| Crystal | Space group | Case | Method | Result |
|---|---|---|---|---|
| Ba₂YTaS₆ | R3̄m | - | r²SCAN with spin–orbit coupling | SOC-induced valence-band spin splitting 0.00 meV; spin-splitting parameter α of the valence band 0.00 eV Å; spin splitting ΔCB 0.00 meV; linear spin-splitting coefficient of the conduction band 0.00 eV Å |
| TbMn₆Ge₆ | P6/mmm | - | DFT-r2SCAN | formation energy per atom -0.29 eV/atom |
| RbBa₂NpS₅ | Immm | - | r²SCAN+rVV10 | mean Bader basin volume V_Bader of Rb 31.4 Å^3; mean Bader basin volume V_Bader of Ba 28.4 Å^3; mean Bader basin volume V_Bader of Np 17.6 Å^3; mean Bader basin volume V_Bader of S 35.1 Å^3 |
| cesium tetrachloroplatinate(II) (Cs₂PtCl₄) | P4/mmm | - | r²SCAN+rVV10 | single-axis rms displacement u_rms (Cs, 298 K) 0.177 angstrom; single-axis rms displacement u_rms (Pt, 298 K) 0.144 angstrom; single-axis rms displacement u_rms (Cl, 298 K) 0.169 angstrom |
| tetragonal SnO₂(101) on TiO₂(101) (P4₂/mnm), lattice match 3 | - | - | r²SCAN+rVV10 | work of separation 3.31 J/m^2; shortest nearest-neighbour distance across the interface 1.97 angstrom; interfacial dipole energy 0.727 eV |
| C₁₄H₂₀N₂O₂ | P2₁/c | - | r²SCAN+rVV10 | energy spacing of the two uppermost valence bands 0.00 eV |
| Cu2HgSiSe4 | Pmn21 | (110) surface, ending in HgSe over CuSe, from the bulk band edges | DFT-r2SCAN | surface electron affinity 4.49 eV |
| YScRh | P2₁/m | - | DFT-r2SCAN | spectral width of the hyperbolic regime 0.00 eV; average interband contribution to Im(ε) in the 800–2500 nm range 27 |